Computed values

According to r2SCAN+U, gamma′-V2O5 (Pnma) has a conventional cell volume (28 atoms) of 385.8 Å³.
According to DFT (PBEsol), AuGaTe$_2$ (P-3m1) has a unit-cell volume (4 atoms) of 96.85 Å³.
At the DFT (PBE) level, AlNbO$_4$ (P6$_4$22) shows a unit cell volume (Z = 3) of 353.9 Å³.
According to DFT (PBE), Ti$_2$NbN$_3$ (I4/mmm) has a unit cell volume (12 atoms) of 121.7 Å³ and a volume per atom of 10.14 Å³.
According to r2SCAN-L, beta-Bi$_2$Pd has a volume of the unit cell (6 atoms) of 153.2 Å³.
At the PET-OMAD-S+D3(BJ) (machine-learned potential) level, Li2SiS3 (Cmc21) shows a cell volume V (24 atoms) of 440.1 Å³ and a volume per atom of 18.34 Å³.
At the r2SCAN+rVV10 level, ScMn$_2$C$_2$ (Fddd) shows a unit cell volume of 420.2 Å³ and a number of formula units Z of 8.
According to MACE-MPA-0+D3(BJ) (machine-learned potential), GaAlAs2 (P3m1) has a volume of the conventional unit cell of 91.81 Å³ and a number of atoms in the cell of 4.
According to DFT (r2SCAN), CoNi$_2$ (Immm) has a volume of the unit cell of 63.24 Å³, a number of formula units Z of 2 and a volume per atom of 10.54 Å³.
At the SevenNet-l3i5 (machine-learned potential) level, Au$_3$Ag$_4$In$_2$ (C2/m) shows a volume of the conventional unit cell (Z = 2) of 341.2 Å³.
At the DFT (PBE) level, Tb$_2$TaB$_6$ (P6/mmm) shows a unit cell volume of 99.00 Å³ and a number of formula units Z of 1.
At the MACE-MPA-0 (machine-learned potential) level, BaAuGe$_3$ (I4mm) shows a conventional cell volume (Z = 2) of 237.2 Å³ and a volume per atom of 23.72 Å³.
According to DFT (PBEsol), TiVGe$_4$ (F222) has a conventional cell volume of 356.3 Å³ and a number of formula units Z of 4.
At the HSE12s+SOC level, ZnIn$_2$ (I4/mcm) shows a unit cell volume (Z = 4) of 272.3 Å³ and a volume per atom of 22.69 Å³.
According to MACE-MPA-0 (machine-learned potential), In$_2$Al$_3$AsSb$_4$ (R3m) has a unit cell volume (hexagonal axes, 30 atoms) of 925.9 Å³.
At the DFT (r2SCAN) level, YCo$_2$B$_2$ (I4/mmm) shows a unit-cell volume (10 atoms) of 117.5 Å³ and a volume per atom of 11.75 Å³.